Simulation summary

Formula	Space group	Functional	Result
monoclinic HfTi2Ni2Pd2As4	Pm	r²SCAN	electrons per atom (filled shells, Pd 4d) 9.2; band centre from the Fermi level (filled shells, Pd 4d) -3.77 eV; electrons per atom (filled shells, As 4s) 1.6; band centre from the Fermi level (filled shells, As 4s) -12.29 eV; electrons per atom (filled shells, As 4p) 3.8; band centre from the Fermi level (filled shells, As 4p) -4.41 eV
orthorhombic LaRhGa2	Cmcm	r²SCAN	electrons per atom (filled shells, Ga 4s) 1.1; band centre from the Fermi level (filled shells, Ga 4s) -6.68 eV; electrons per atom (filled shells, Ga 4p) 2.0; band centre from the Fermi level (filled shells, Ga 4p) -2.87 eV
rhombohedral Zr2Mn3Ir	R-3m	r²SCAN	electrons per atom (filled shells, Zr 4d) 3.2; band centre from the Fermi level (filled shells, Zr 4d) -2.10 eV; electrons per atom (filled shells, Mn 3d) 5.6; band centre from the Fermi level (filled shells, Mn 3d) -2.84 eV; electrons per atom (filled shells, Ir 5d) 8.0; band centre from the Fermi level (filled shells, Ir 5d) -3.34 eV
triclinic Ca4MnN4	P-1	r²SCAN	electrons per atom (filled shells, Mn 3d) 5.1; band centre from the valence band top (filled shells, Mn 3d) -3.52 eV; electrons per atom (filled shells, N 2p) 4.6; band centre from the valence band top (filled shells, N 2p) -3.02 eV
hexagonal Mg3Ru2PdSn3	P-62m	r²SCAN	electrons per atom (filled shells, Sn 5p) 3.1; band centre from the Fermi level (filled shells, Sn 5p) -3.41 eV
monoclinic La4Mg3Ni2	P2/m	r²SCAN	electrons per atom (filled shells, La 5d) 2.6; band centre from the Fermi level (filled shells, La 5d) -1.56 eV; electrons per atom (filled shells, La 4f) 0.2; band centre from the Fermi level (filled shells, La 4f) -1.27 eV; electrons per atom (filled shells, Ni 3d) 8.9; band centre from the Fermi level (filled shells, Ni 3d) -1.94 eV
monoclinic Pb5S2I6	C2/m	r²SCAN+rVV10	electrons per atom (filled shells, Pb 6s) 1.9; band centre from the valence band top (filled shells, Pb 6s) -6.87 eV; electrons per atom (filled shells, Pb 6p) 1.6; electrons per atom (filled shells, S 3p) 4.6; band centre from the valence band top (filled shells, S 3p) -1.77 eV; electrons per atom (filled shells, I 5p) 5.3
monoclinic La5PTe5	C2/m	r²SCAN+rVV10	electrons per atom (filled shells, La 5d) 2.0; electrons per atom (filled shells, La 4f) 0.2; band centre from the Fermi level (filled shells, La 4f) -2.44 eV; electrons per atom (filled shells, P 3p) 3.8; band centre from the Fermi level (filled shells, P 3p) -2.66 eV; electrons per atom (filled shells, Te 5s) 1.6
BaAg4In4	P42/nmc	r²SCAN	electrons per atom (filled shells, In 5p) 2.4; band centre from the Fermi level (filled shells, In 5p) -2.72 eV
tetragonal La2Ir4SnAs3	P-4m2	r²SCAN	electrons per atom (filled shells, As 4p) 3.4; band centre from the Fermi level (filled shells, As 4p) -4.88 eV
orthorhombic Lu2Ni3B6	Cmmm	r²SCAN	electrons per atom (filled shells, Lu 5d) 2.1; band centre from the Fermi level (filled shells, Lu 5d) -4.11 eV; electrons per atom (filled shells, Lu 4f) 14; band centre from the Fermi level (filled shells, Lu 4f) -4.43 eV; electrons per atom (filled shells, Ni 3d) 8.7; band centre from the Fermi level (filled shells, Ni 3d) -2.73 eV
TiSn2V3(PO4)6	P1	r²SCAN+U	electrons per atom (filled shells, V 3d) 3.0; band centre from the valence band top (filled shells, V 3d) -2.91 eV; electrons per atom (filled shells, P 3p) 1.0; band centre from the valence band top (filled shells, P 3p) -6.68 eV; electrons per atom (filled shells, O 2p) 5.0; band centre from the valence band top (filled shells, O 2p) -4.46 eV
rhombohedral La2Mg2Ni15	R-3m	r²SCAN	electrons per atom (filled shells, La 5d) 2.6; band centre from the Fermi level (filled shells, La 5d) -2.85 eV; electrons per atom (filled shells, La 4f) 0.3; band centre from the Fermi level (filled shells, La 4f) -1.82 eV; electrons per atom (filled shells, Ni 3d) 8.9; band centre from the Fermi level (filled shells, Ni 3d) -1.94 eV
orthorhombic Cu8Zn2Al	Immm	r²SCAN	electrons per atom (filled shells, Cu 3d) 9.8; band centre from the Fermi level (filled shells, Cu 3d) -3.31 eV; electrons per atom (filled shells, Zn 3d) 10; band centre from the Fermi level (filled shells, Zn 3d) -7.48 eV; electrons per atom (filled shells, Al 3p) 2.9; band centre from the Fermi level (filled shells, Al 3p) -4.14 eV
monoclinic Rb2YPaSe4	P2/m	r²SCAN+rVV10	electrons per atom (filled shells, Se 4p) 4.8; band centre from the Fermi level (filled shells, Se 4p) -3.86 eV
hexagonal Ni3Pt	P63/mmc	r²SCAN	electrons per atom (filled shells, Ni 3d) 8.8; band centre from the Fermi level (filled shells, Ni 3d) -2.22 eV; electrons per atom (filled shells, Pt 5d) 9.1; band centre from the Fermi level (filled shells, Pt 5d) -3.93 eV
triclinic AgAuBr2F3	P-1	r²SCAN	electrons per atom (filled shells, Ag 4d) 9.4; band centre from the valence band top (filled shells, Ag 4d) -2.68 eV; electrons per atom (filled shells, Au 5d) 8.9; band centre from the valence band top (filled shells, Au 5d) -3.76 eV; electrons per atom (filled shells, Br 4p) 5.2; band centre from the valence band top (filled shells, Br 4p) -2.08 eV
orthorhombic Sc2Rh5Ga	Pbam	r²SCAN	electrons per atom (filled shells, Ga 4p) 2.3; band centre from the Fermi level (filled shells, Ga 4p) -3.22 eV
Pt2PdIn	I-4m2	r²SCAN	electrons per atom (filled shells, In 5p) 2.1; band centre from the Fermi level (filled shells, In 5p) -4.18 eV
orthorhombic HgPbP14	Pnma	r²SCAN	electrons per atom (filled shells, Hg 5d) 9.9; band centre from the valence band top (filled shells, Hg 5d) -6.92 eV; electrons per atom (filled shells, Pb 6s) 1.9; band centre from the valence band top (filled shells, Pb 6s) -7.27 eV; electrons per atom (filled shells, Pb 6p) 1.8; band centre from the valence band top (filled shells, Pb 6p) -2.82 eV
Na2Rh2SnO6	C2/m	r²SCAN	electrons per atom (filled shells, O 2p) 5.0; band centre from the valence band top (filled shells, O 2p) -3.95 eV
rhombohedral YTi6Ge4	R-3m	r²SCAN	electrons per atom (filled shells, Ge 4p) 3.2; band centre from the Fermi level (filled shells, Ge 4p) -2.87 eV
monoclinic Sc2Nb3Ge4	P21/c	r²SCAN	electrons per atom (filled shells, Ge 4p) 3.0; band centre from the Fermi level (filled shells, Ge 4p) -3.17 eV
cubic RaSrInSbO6	F-43m	r²SCAN	electrons per atom (filled shells, Sb 5p) 1.1; band centre from the valence band top (filled shells, Sb 5p) -4.32 eV; electrons per atom (filled shells, O 2p) 5.2; band centre from the valence band top (filled shells, O 2p) -1.72 eV
monoclinic Ba4RhSb	C2/c	r²SCAN	electrons per atom (filled shells, Ba 5p) 6.0; band centre from the Fermi level (filled shells, Ba 5p) -14.46 eV; electrons per atom (filled shells, Rh 4d) 9.0; band centre from the Fermi level (filled shells, Rh 4d) -1.80 eV; electrons per atom (filled shells, Sb 5s) 1.8; band centre from the Fermi level (filled shells, Sb 5s) -8.96 eV
orthorhombic Cs2La2Ti3O10	Fmm2	r²SCAN	electrons per atom (filled shells, Ti 3d) 2.0; band centre from the valence band top (filled shells, Ti 3d) -2.93 eV; electrons per atom (filled shells, O 2p) 4.9; band centre from the valence band top (filled shells, O 2p) -2.03 eV
RbU(PO4)2	P-3m1	r²SCAN+U	electrons per atom (filled shells, P 3p) 1.0; band centre from the valence band top (filled shells, P 3p) -4.79 eV; electrons per atom (filled shells, O 2p) 4.9; band centre from the valence band top (filled shells, O 2p) -2.67 eV
Zr3InC	Cmcm	r²SCAN	electrons per atom (filled shells, Zr 4d) 2.9; band centre from the Fermi level (filled shells, Zr 4d) -1.94 eV; electrons per atom (filled shells, In 5s) 1.2; band centre from the Fermi level (filled shells, In 5s) -5.90 eV; electrons per atom (filled shells, In 5p) 2.5; band centre from the Fermi level (filled shells, In 5p) -1.96 eV
rhombohedral Cs4Y3ScTe8	R-3m	r²SCAN+rVV10	electrons per atom (filled shells, Cs 5p) 6.0; band centre from the valence band top (filled shells, Cs 5p) -8.85 eV; electrons per atom (filled shells, Y 4d) 1.8; electrons per atom (filled shells, Sc 3d) 1.6; band centre from the valence band top (filled shells, Sc 3d) -1.78 eV; electrons per atom (filled shells, Te 5s) 1.8
tetragonal La2Pd2Bi	P4/mbm	r²SCAN+rVV10	electrons per atom (filled shells, Bi 6s) 1.6; band centre from the Fermi level (filled shells, Bi 6s) -10.98 eV; electrons per atom (filled shells, Bi 6p) 3.5; band centre from the Fermi level (filled shells, Bi 6p) -2.59 eV
triclinic Ag5AuSe3	P-1	r²SCAN	electrons per atom (filled shells, Ag 4d) 9.9; band centre from the Fermi level (filled shells, Ag 4d) -4.17 eV; electrons per atom (filled shells, Au 5d) 9.7; band centre from the Fermi level (filled shells, Au 5d) -4.00 eV; electrons per atom (filled shells, Se 4p) 4.8; band centre from the Fermi level (filled shells, Se 4p) -3.51 eV
AuGe(PO4)2	C2/m	r²SCAN	electrons per atom (filled shells, Au 5d) 9.2; band centre from the valence band top (filled shells, Au 5d) -2.26 eV; electrons per atom (filled shells, Ge 4s) 0.6; band centre from the valence band top (filled shells, Ge 4s) -10.46 eV; electrons per atom (filled shells, Ge 4p) 1.0; band centre from the valence band top (filled shells, Ge 4p) -7.39 eV